Computed values

* CsCl-type lead sulphide: HSE06 with spin–orbit coupling S_undoped(300 K) 40 uV/K, S_undoped(600 K) 71 uV/K, S_undoped(900 K) 84 uV/K
* Sc4Ir2Pt (R-3m), neutral Sc vacancy (11-fold site), 28-atom cell, from the pure elements: PET-OMAD-S (machine-learned potential) defect formation enthalpy ΔHf 3.1 eV
* K2AuBi (Cmcm): AM05 E_form -0.4 eV atom⁻¹
* LaZnSn (P6̄m2, no. 187): r2SCAN meta-GGA interband part of Im ε(ω) at a photon energy of 3 eV 16, interband part of Im ε(ω) at a photon energy of 5 eV 9.7
* Ba₃Sc₂TeO₉ (P6₃mc, no. 186), conduction-band electrons: HSE06 with spin–orbit coupling peak thermoelectric power factor per relaxation time at 300 K 3.6 ×10¹⁰ W/(m K² s), peak thermoelectric power factor per relaxation time at 600 K 7.7 ×10¹⁰ W/(m K² s), peak thermoelectric power factor per relaxation time at 900 K 10 ×10¹⁰ W/(m K² s)
* RbFeF₆ (R3̄m, no. 166), magnetic ordering: UUD: HSE06 hybrid DFT calculated bandgap 3.6 eV
* PbCdBr₂I₂ (C2/m, no. 12), atomically thin sheet, 2-layer-thick film: rVV10 effective mass of electrons 0.36 m0
* Rb₂CoF₆ (Fm3̄m, no. 225): r2SCAN+U E above hull 0.0 meV/atom, density 3.82 g/cc
* LaInGeS₄ (P2₁, no. 4): r2SCAN and r2SCAN+rVV10 (remark: signs depend on the cell's orientation) r32 Pockels coefficient -3.30 pm/V, r22 Pockels coefficient 2.71 pm/V, r12 Pockels coefficient -1.52 pm/V, r61 Pockels coefficient 1.46 pm/V, r52 Pockels coefficient 0.81 pm/V, r43 Pockels coefficient 0.47 pm/V
* indium sesquiselenide (Cc, no. 9), at 600 kelvin: r2SCAN+rVV10 lattice thermal conductivity 1.0 W/m-K, isotopically pure κph 1.0 W/m-K, lattice thermal conductivity κL for 100 nm grains 0.82 W/m-K, lattice component of thermal diffusivity 0.74 mm²/s, isochoric heat capacity per unit volume 1.41 MJ/(m³ K), heat-capacity-weighted phonon–phonon linewidth in per cent of frequency 4.8
* YMgPdZn (F4̄3m, no. 216): r2SCAN meta-GGA g(EF) 0.56 per eV per atom
* Ac2GeBr2 (R-3m): r2SCAN+rVV10 EFG tensor eigenvalue Vzz for Ac 8.50 ×10²¹ V/m², (Vxx − Vyy)/Vzz at the Ac site 0.00, EFG tensor eigenvalue Vzz for Ge 0.012 ×10²¹ V/m², (Vxx − Vyy)/Vzz at the Ge site 0.00, magnitude of CQ(Ge) 0.056 MHz, highest nuclear quadrupole resonance frequency of germanium 0.009 MHz
* SnBrCl (Pnma): r2SCAN+rVV10 calculated rate of change of the minimum vertical gap with the natural logarithm of volume 0.62 eV, bulk modulus under hydrostatic loading 17.0 GPa
* Er(0001) [P6₃/mmc] on Si₂CN₄(100) [Aea2]: r2SCAN+rVV10 minimum distance across the interface d_min 2.21 angstrom, interface dipole barrier -0.63 eV
* Sc₂HfRh₃ (P4/mmm, no. 123): r2SCAN meta-GGA ⟨V_Bader⟩(Sc) 10.3 Å³, ⟨V_Bader⟩(Hf) 12.9 Å³, ⟨V_Bader⟩(Rh) 22.6 Å³
* Gd₃GaO₆ (Cmc2₁, no. 36): r2SCAN meta-GGA effective mass of electrons 0.58 m0
* AgNbO₃–SrSnO₃ heterointerface on a (001) GdScO₃ substrate: a dielectric-dependent hybrid with spin–orbit coupling valence band offset (AgNbO₃ relative to SrSnO₃) 1.39 eV, calculated band gap Eg of AgNbO₃ 2.27 eV, calculated band gap Eg of SrSnO₃ 4.50 eV
* RbKFeCl₄ (P2₁, no. 4): r2SCAN+U+rVV10 EFG tensor eigenvalue Vzz for Rb -1.57 ×10²¹ V/m², (Vxx − Vyy)/Vzz at the Rb site 0.03, magnitude of CQ(Rb) 5.06 MHz, highest nuclear quadrupole resonance frequency of rubidium 2.53 MHz, EFG tensor eigenvalue Vzz for K -0.94 ×10²¹ V/m², (Vxx − Vyy)/Vzz at the K site 0.21
* FeCo₂Ga₄ (I4/mmm, no. 139): r2SCAN meta-GGA average Bader charge of Fe -0.12 e, average Bader charge of Co -0.30 e, average Bader charge of Ga 0.18 e
* Tb₆CoTe₂ (Pmc2₁, no. 26), (001) surface plane, terminated by Tb over Tb and Tb and, on the other side, terminated by Tb over Tb and Te: r2SCAN+rVV10 average surface energy 0.98 J m-2, mean tensile surface stress τ (in-plane average) 0.7 N/m
* BaYPdTe3 (Cmcm): r2SCAN+rVV10 absorption cross section per unit volume of a small sphere in water from 400 to 700 nm 7.9 μm²/μm³, absorption cross section per unit volume of a small sphere in water from 700 to 1350 nm 7.4 μm²/μm³
* monoclinic hafnium dioxide (P2₁/c, no. 14), Ca at the Hf position next to Ti at the Hf position: r2SCAN meta-GGA (remark: the host may rearrange around Ca_Hf–Ti_Hf(0)) metastable (0/−1) CTL above the VBM 0.54 eV
* SrCaCu₄ (Immm, no. 71): r2SCAN meta-GGA hyperbolic spectral bandwidth Δ(ħω) 0.00 eV, average interband ε₂ between 800 and 2500 nm 19
* Cd₀.₂₅Mn₀.₇₅Se (F4̄3m, no. 216), random mixed crystal: r2SCAN+rVV10 E_form -0.9 eV atom⁻¹